Simulation summary

orthorhombic RbBa2BiO5 (No. 71) | r2SCAN meta-GGA | hole effective mass along [010] 2.9 mₑ | hole eff. mass (c direction) 3.7 mₑ | a-axis hole mass m_h,a 5.9 mₑ
rhombohedral SnGeTe2 (No. 160), substitutional Sb impurity at the Sn site (SbSn) | HSE06 hybrid DFT | acceptor ionization energy (-/0) 0.00 eV | trap depth E_c − E_t (-/0) 0.28 eV
trigonal KTl3Be2F8 (No. 164) | r2SCAN meta-GGA | energy above the convex hull 14 meV per atom | cohesive energy 4.35 eV atom⁻¹ | calculated density 5.92 g/cm3 | spin-orbit-corrected formation energy per atom -2.754 eV atom⁻¹
Nb2MoO8 (P1), W on Nb's site, site 1a at 0 0 0 | r2SCAN with HSE06 band edges (remark: further charges may be stable) | number of unpaired electrons (q = +1) 0.00 | number of unpaired electrons (q = 0) 1
CaPtAu2 (P4/mmm) | r2SCAN meta-GGA | hyperbolic window width 0.00 eV | average interband ε₂ between 800 and 2500 nm 43
tetragonal CaFeCuC (No. 129) | r2SCAN meta-GGA | imaginary dielectric function ε_2 (interband only) at 3 eV 8.3 | imaginary dielectric function ε_2 (interband only) at 5 eV 6.9
tetragonal BaTiO3 | DFT (PBEsol) | lattice parameter a 3.956 Å | c-axis length 4.044 Å [experimental value: a = 3.98, c = 4.01 Å (tetragonal perovskite, 298 K)]
cubic MgCu2In (110) surface (No. 225), 11.1 Å film | r2SCAN+SOC | work function φ 4.2 eV
orthorhombic MgCoGa (No. 74) | r2SCAN meta-GGA | product of resistivity and electron mean free path along the least favourable axis 17.0 ×10⁻¹⁶ Ω m² | spin polarization of the current 56 %
Ca2MgNpN4 (I4/mmm), at 300 K | r2SCAN meta-GGA | phonon thermal conductivity along the a axis 10 W/mK | lattice thermal conductivity κ_l in the b direction 10 W/mK | κ_lat (c axis) 9.2 W/mK
orthorhombic Bi2S3, substitutional Zr impurity at the Bi site (ZrBi), site 4c at 0.01 0.25 0.17 | r2SCAN+rVV10 with HSE06 band edges (remark: further charges may be stable) | zero-phonon line for electron capture in charge state +2 1.66 eV | relaxation energy for electron capture in charge state +2 0.24 eV | mean phonon energy ħω for electron capture at q = +2 22 meV | lower limit on the Huang–Rhys factor for electron capture by a center of charge +2 10.7 | classical ΔE_b for nonradiative electron capture at charge +2 2.09 eV | vertical emission energy for radiative electron capture by the +2 state 1.42 eV
orthorhombic ZrSSe (No. 31) | r2SCAN+rVV10 | lowest zone-centre optic mode frequency (negative when imaginary) 18.18 cm-1
trigonal Mg5Te4Se (No. 156) | r2SCAN+rVV10 | energy above the convex hull 19 meV per atom | cohesive energy 3.28 eV atom⁻¹ | calculated density 3.71 g/cm3 | spin-orbit-corrected formation energy per atom -1.091 eV atom⁻¹
orthorhombic CuPt2RhO6 (No. 65) | HSE06 hybrid DFT | maximum absolute site-projected moment within Rh spheres 0.75 μB | maximum absolute site-projected moment within Cu spheres 0.74 μB | maximum absolute site-projected moment within O spheres 0.12 μB
orthorhombic LaIrSn (No. 62) | r2SCAN meta-GGA | Sn 5s electron count per atom (filled states) 1.3 | E_F-referenced center of mass of the occupied Sn 5s partial DOS -7.91 eV | Sn 5p electron count per atom (filled states) 2.6 | E_F-referenced center of mass of the occupied Sn 5p partial DOS -3.14 eV
tetragonal Li10Mg4O9 (No. 137) | r2SCAN meta-GGA | E(VB) − E(VB−1) 0.00 eV
hexagonal W2MnFe3 (No. 194) | r2SCAN meta-GGA | zz component of the Fe electric-field-gradient tensor in its principal axis system 1.29 ×10²¹ V/m² | Fe quadrupolar asymmetry parameter η_Q 0.90
LaMg2Ni3 (P6/mmm) | r2SCAN meta-GGA | average interband ε₂ between 800 and 2500 nm 19
Cs2Ga2As2O, slab cut parallel to the (110) plane, about 8 Å thick (on the ordered crystal's own axes), with Tl for the outermost Cs | HSE06 hybrid DFT | conduction band minimum below the vacuum level 2.9 eV
orthorhombic Y2Au (No. 36) | r2SCAN meta-GGA | product of resistivity and electron mean free path along the least favourable axis 35.9 ×10⁻¹⁶ Ω m²
rhombohedral B2Al5As4P3 (No. 160) | PET-OMat-S (machine-learned potential) | formation energy -0.2 eV atom⁻¹
CsLiPbCl4 (P21/m) | r2SCAN+rVV10 | formation energy -1.9 eV atom⁻¹
Te2As2S, freestanding sheet, two layers, turned 180°, Te over S | sX-LDA | conduction band minimum below the vacuum level 4.2 eV
orthorhombic Fr2CoO3 (No. 63) | r2SCAN+U | energy above the convex hull 17 meV per atom | calculated density 6.49 g/cm3 | spin-orbit-corrected formation energy per atom -1.318 eV atom⁻¹